Simulation summary

crystal & space group & theory & remark & result \\
\hline
triclinic Pb$_{16}$PdZr$_{12}$Ti$_{3}$O$_{48}$ & P1 & r2SCAN meta-GGA & - & magnetic moment 0.00 μB/formula unit \\
CuInBr4 & P3m1 & optB88-vdW & - & magnetic moment per formula unit 0.01 μB \\
monoclinic Mg$_{2}$CoSe$_{3}$ & P2/m & r2SCAN+rVV10 & - & total magnetic moment per formula unit 0.00 μB \\
hexagonal AgAlSiO$_{4}$ & P6$_{3}$ & PBE0 & - & total spin moment 0.00 μB/formula unit \\
orthorhombic Lu$_{4}$BiO$_{4}$I & Cmmm & r2SCAN meta-GGA & - & total spin moment 0.00 μB per formula unit \\
tetragonal TlGaTe$_{2}$ & I4/mcm & r2SCAN+rVV10 & - & total spin moment 0.00 μB per formula unit \\
tetragonal Sc$_{7}$Pd$_{40}$AlSn$_{8}$ & I4/mmm & r2SCAN meta-GGA & - & magnetic moment per formula unit 0.00 μB \\
orthorhombic RuNi$_{3}$Cu$_{4}$ & Cmm2 & DFT (PBEsol) & another spin order may be lower & M$_{tot}$ per f.u. 1.03 Bohr magnetons \\